optB88-vdW predicts that PtPdSi2 in P21/m has a volume of the conventional unit cell of 124.0 Å³, a number of formula units Z of 2 and a volume per atom of 15.50 Å³.